DFT results

Within DFT (r2SCAN), RbLi2AcBi2 (C2/m) is found to have a unit cell volume (12 atoms) of 405.9 Å³.

CeGdSc2O6 (Pmc21) was studied in r2SCAN+U, where its unit cell volume (Z = 2) equals 256.6 Å³.

MgSiN2 (No. 166) was studied in DFT (PBE), where its unit cell volume (hexagonal axes) equals 104.2 Å³ and its number of formula units Z equals 3.

Within DFT (PBEsol), HgGa5 (No. 187) is found to have a unit cell volume of 113.8 Å³ and a number of atoms in the cell of 6.

BaSrTe2 (No. 160) was studied in PET-MAD-S 1.6 (machine-learned potential), where its unit cell volume (hexagonal axes) equals 487.5 Å³, its number of atoms in the cell equals 12 and its volume per atom equals 40.62 Å³.

Within DFT (LDA), BaIr (No. 166) is found to have a unit cell volume (hexagonal axes) of 412.1 Å³, a number of atoms in the cell of 12 and a volume per atom of 34.34 Å³.

Within r2SCAN+rVV10, KPtAl (No. 129) is found to have a unit cell volume (Z = 2) of 145.7 Å³.

Within DFT (r2SCAN), Pb (Im-3m) is found to have a unit cell volume of 61.67 Å³ and a number of atoms in the cell of 2.

Within DFT (PBE), LaSn (No. 123) is found to have a unit cell volume (2 atoms) of 60.50 Å³.

Within PET-OMat-S (machine-learned potential), LiSbSe2 (No. 11) (remark: doubtful) is found to have a unit cell volume of 193.4 Å³ and a number of formula units Z of 2.

MgCuAl (Imma) was studied in vdW-DF2, where its unit cell volume (Z = 4) equals 199.2 Å³.

WAsBr (No. 164) was studied in PBE+D3(BJ), where its unit cell volume (Z = 2) equals 117.8 Å³ and its volume per atom equals 19.63 Å³.

DyLaNi2C4 (Amm2) was studied in DFT (PBEsol), where its unit cell volume equals 201.7 Å³ and its number of formula units Z equals 2.

ScPdGa (P63/mmc) was studied in SCAN+rVV10, where its unit cell volume (6 atoms) equals 100.6 Å³.

WMo3 (No. 10) was studied in EAM (force field), where its unit cell volume equals 63.00 Å³ and its number of formula units Z equals 1.

PbMgSe2 (No. 31) was studied in rev-vdW-DF2, where its unit cell volume equals 203.4 Å³ and its number of formula units Z equals 2.